First-principles data

Within DFT-r2SCAN, Ca1 Ga3 La1 O1 S6 (P21) (remark: signs depend on the cell's orientation) is found to have a SHG tensor component d14 of 4.52 pm/V, a SHG tensor component d23 of 0.95 pm/V, a SHG tensor component d16 of 0.36 pm/V and a SHG tensor component d22 of -0.24 pm/V.
Within DFT-r2SCAN, Ag1 O7 Sc1 V2 (C2) (remark: signs depend on the cell's orientation) is found to have a SHG tensor component d14 of 4.90 pm/V, a SHG tensor component d22 of -4.62 pm/V, a SHG tensor component d23 of 1.43 pm/V and a SHG tensor component d16 of -0.82 pm/V.